compound	symmetry	system	method	remark	result
Y2Ni2Al	Cmmm	-	r2SCAN meta-GGA	-	reflectivity (450 nm) 51 %; reflectivity (550 nm) 56 %; reflectivity (633 nm) 59 %; reflectivity (650 nm) 59 %
RhPd2AgIn4	R-3m	-	r2SCAN meta-GGA	-	plasma energy ħω_p 6.35 eV; root-mean-square Fermi velocity 8.17 ×10⁵ m/s; ρλ 10.4 ×10⁻¹⁶ Ω m²; minimum unscreened plasma frequency 5.53 eV; largest principal value of ω_p 6.72 eV; figure of merit ρλ along the optimal transport axis 9.69 ×10⁻¹⁶ Ω m²
hafnium diphosphide	I4/mcm	-	r2SCAN meta-GGA	-	visible light transmittance of a 10 nm film 34 %; width of the hyperbolic region 0.03 eV; average interband ε₂ between 800 and 2500 nm 5.6
RuAl3Co2	P3m1	-	r2SCAN meta-GGA	-	atomic volume 13.6 Å^3/atom
AuAlSeS	Pma2	-	r2SCAN+D3(BJ)	-	formation energy -0.74 eV atom⁻¹
non-crystalline Hf0.31La0.29Al0.27Y0.13Ox	-	-	r2SCAN meta-GGA	a learned potential made the glass	low-frequency dielectric constant 18.212
zincite (zinc(II) oxide)	-	Zn 2p3/2 core level	HSE06 hybrid DFT	-	core-level-to-VBM binding energy difference 1016.52 eV
SrCa4Ag	P2_1/m	-	r2SCAN meta-GGA	-	principal EFG component V_zz at the Sr site -0.85 ×10²¹ V/m²; strontium electric field gradient (EFG) asymmetry parameter 0.03; magnitude of the Sr quadrupole coupling constant 6.28 MHz; highest zero-field quadrupole resonance frequency of the Sr nuclei 1.05 MHz; principal EFG component V_zz at the Ag site 2.38 ×10²¹ V/m²; silver electric field gradient (EFG) asymmetry parameter 0.87
magnesia	Fm-3m	lithium-gallium pair (LiMg–GaMg)	r2SCAN meta-GGA	-	lowest energy found at a separation of 4.21 Å relative to the nearest-neighbor pair (charge state 0) -0.01 eV
Sr3Se2S	Cc	-	r2SCAN+rVV10	-	atomic volume 39.4 Å^3/atom
C6H5FN2	P-1	under 6 GPa	PET-MAD-S 1.6+D3(BJ) (machine-learned potential)	-	atomic volume 7.9 Å^3/atom
Pt2SnSb3	Pm	-	r2SCAN meta-GGA	-	Pt 5d orbital occupancy per atom 9.0; Pt 5d-band center vs. E_F (occupied states) -3.97 eV; Sn 5s orbital occupancy per atom 1.6; Sn 5s-band center vs. E_F (occupied states) -7.14 eV; Sn 5p orbital occupancy per atom 2.5; Sn 5p-band center vs. E_F (occupied states) -3.06 eV